First-principles data

Q: What does r2SCAN meta-GGA give for Hf2 N6 Ta1 Ti3 (space group C2/m)?
A: The unit cell volume (Z = 2) is 250.1 Å³ and the volume per atom is 10.42 Å³.

Q: What does HISS+SOC give for Cu3 Ni3 Sn2 (space group Fmmm) (remark: doubtful: it relaxed to a cell whose proportions differ from the given one's by over 8%)?
A: The volume of the conventional unit cell (Z = 4) is 422.2 Å³.

Task: estimate the r2SCAN meta-GGA result for Zr2Au2Zn15 (space group R-3m).
Answer: volume of the conventional unit cell (hexagonal axes) 858.4 Å³ and number of atoms in the cell 57

Task: estimate the HSE12s result for ordered In0.5Al0.5P0.5Sb0.5 (space group Pmm2).
Answer: volume of the conventional unit cell 215.8 Å³ and number of atoms in the cell 8

Q: What does GGA-PBE give for LiCuAl2S4 (space group Pc)?
A: The volume of the conventional unit cell (16 atoms) is 311.0 Å³ and the volume per atom is 19.44 Å³.

Task: estimate the r2SCAN meta-GGA result for Al1 Cr2 N4 Ti1 (space group R-3m).
Answer: cell volume (hexagonal axes, Z = 3) 214.6 Å³

Task: estimate the HSE06 hybrid DFT result for RbLiZrF6 (space group P312).
Answer: unit cell volume 158.1 Å³ and number of formula units Z 1

Task: estimate the PET-OMat-S (machine-learned potential) result for Ag3 Na3 Ni1 O6 Zn2 (space group P31m).
Answer: unit cell volume 208.4 Å³ and number of atoms in the cell 15

Task: estimate the r2SCAN meta-GGA result for Ho2Te3 (space group Fddd).
Answer: unit cell volume (80 atoms) 2772 Å³

Task: estimate the DFT-LDA result for ordered Sn0.5Ge0.5Se0.75Te0.25 (space group P4/mmm).
Answer: unit cell volume (8 atoms) 196.8 Å³ and volume per atom 24.60 Å³

Task: estimate the GGA-PBEsol result for Ni3 P4 Pd1 Zr3 (space group Pm).
Answer: unit cell volume (11 atoms) 163.9 Å³ and volume per atom 14.90 Å³

Q: What does GGA-PBE give for Al1 Ga1 N1 Sb1 (space group P3m1)?
A: The volume of the conventional unit cell is 75.93 Å³, the number of formula units Z is 1 and the volume per atom is 18.98 Å³.

Task: estimate the r2SCAN meta-GGA result for Cl3 Li1 Ni1 (space group R3c).
Answer: conventional cell volume (hexagonal axes) 546.3 Å³ and number of atoms in the cell 30

Q: What does r2SCAN+rVV10 give for loellingite iron diarsenide?
A: The unit cell volume (6 atoms) is 89.16 Å³.

Task: estimate the optB88-vdW result for Ni1 O2 Sr1 (space group P4/mmm).
Answer: cell volume 51.96 Å³ and number of formula units Z 1

Q: What does r2SCAN meta-GGA give for B6 Mn1 Np1 U1 (space group Pbam)?
A: The unit cell volume (Z = 4) is 374.0 Å³.

Q: What does BLYP+D3 give for Al1 K1 Te2 (space group I4/mcm)?
A: The unit-cell volume (16 atoms) is 539.9 Å³.

Q: What does SevenNet-l3i5 (machine-learned potential) give for SrPd2As2 (space group P4/nmm)?
A: The unit cell volume (Z = 2) is 205.3 Å³ and the volume per atom is 20.53 Å³.

Task: estimate the GGA-PBEsol result for magnesium thioaluminate (space group C222_1).
Answer: volume of the conventional unit cell (Z = 4) 619.6 Å³ and volume per atom 22.13 Å³

Q: What does HSE06+D3(BJ) give for InAlTe3 (space group Cmc21)?
A: The cell volume (20 atoms) is 607.8 Å³.

Task: estimate the r2SCAN meta-GGA result for Cd1 F4 Li1 Na1 (space group Imma).
Answer: unit cell volume 366.0 Å³ and number of atoms in the cell 28

Task: estimate the r2SCAN+rVV10 result for Mn3Co4Zn (space group R-3m).
Answer: conventional cell volume (hexagonal axes, Z = 3) 276.9 Å³ and volume per atom 11.54 Å³

Q: What does r2SCAN meta-GGA give for delta-molybdenum mononitride (space group P6_3mc)?
A: The volume of the unit cell (16 atoms) is 160.6 Å³ and the volume per atom is 10.04 Å³.

Task: estimate the HSE06 hybrid DFT result for Fe1 P1 Te1 (space group P2_1/c).
Answer: unit cell volume 194.7 Å³, number of formula units Z 4 and volume per atom 16.22 Å³

Task: estimate the r2SCAN meta-GGA result for BaSc2Cu7 (space group R-3m).
Answer: cell volume V (hexagonal axes, Z = 3) 575.1 Å³ and volume per atom 19.17 Å³

Q: What does PET-MAD-S 1.6 (machine-learned potential) give for Sc1 Te4 Y1 (space group C2/c)?
A: The unit cell volume is 766.5 Å³, the number of formula units Z is 4 and the volume per atom is 31.94 Å³.

Q: What does GGA-PBE give for Hf1 Nb1 O4 (space group Pc)?
A: The volume of the unit cell is 137.1 Å³, the number of formula units Z is 2 and the volume per atom is 11.42 Å³.

Q: What does r2SCAN meta-GGA give for Hf2ZrTiGe4O16 (space group Pmm2)?
A: The volume of the conventional unit cell is 257.6 Å³, the number of formula units Z is 1 and the volume per atom is 10.73 Å³.

Task: estimate the r2SCAN+rVV10 result for Hg1 Te7 (space group P3_121).
Answer: volume of the unit cell (Z = 3) 800.4 Å³ and volume per atom 33.35 Å³

Q: What does vdW-DF3-opt1 give for Co3 Ir1 Sb4 Te4 (space group R3)?
A: The cell volume V (hexagonal axes, 36 atoms) is 744.0 Å³.

Q: What does r2SCAN meta-GGA give for cristobalite-type BPO4 (space group I-4)?
A: The volume of the conventional unit cell is 126.3 Å³ and the number of atoms in the cell is 12.

Task: estimate the rigid-ion Morse (force field) result for Mg1 O3 Zn2 (space group P-3m1).
Answer: unit cell volume 55.24 Å³ and number of formula units Z 1